DFT results

Sc6GeTe3Se2 in C2/m by r2SCAN → position of the reflectivity dip 430 nm, reflectance at the local minimum of the reflection spectrum 29 %